Computed values

- SrNiSi (space group P4/nmm): CHGNet 0.3.0 (machine-learned potential) (remark: doubtful: it relaxed to a cell whose proportions differ from the given one's by over 8%) unit-cell volume (6 atoms) 139.6 Å³
- Sr<sub>3</sub>MgSn<sub>2</sub> (space group No. 11): r2SCAN meta-GGA unit-cell volume 408.6 Å³, number of atoms in the cell 12
- Pr<sub>2</sub>Y<sub>3</sub>Pt<sub>2</sub>Bi (space group No. 121): DFT (PBEsol) unit-cell volume (Z = 4) 850.9 Å³
- KNa<sub>2</sub>Au<sub>3</sub>SbP (space group No. 160): PET-OMAD-S (machine-learned potential) unit-cell volume (hexagonal axes, 24 atoms) 581.7 Å³